Computed values

Cd2Ge2As3P (C2), O on P's site by DFT-HSE06 → (1+/1-) defect level above the top of the valence band 0.60 eV, (1+/1-) defect level below the bottom of the conduction band 0.22 eV